DFT results

Calculations on cubic WAg intermetallic (Pm-3m, #221) (at 12 GPa) with DFT-PBEsol (remark: without LO-TO splitting) yield a highest zone-center phonon of 177 cm-1.

Calculations on triclinic NpH3CPO5 (P-1, #2) with r²SCAN+rVV10 (remark: has imaginary modes; without LO-TO splitting) yield a highest zone-center phonon of 3144 cm-1.

Calculations on rhombohedral zinc chromium fluoride (ZnCrF6) (R-3, #148) (+1.2% uniaxial strain along [0001]) with DFT-HSE06 (remark: without LO-TO splitting) yield a highest zone-center phonon of 667 cm-1.

With DFT (LDA), we obtain for tetragonal KAgPo (P4/nmm, #129) (remark: without LO-TO splitting) a highest zone-center phonon of 132 cm-1.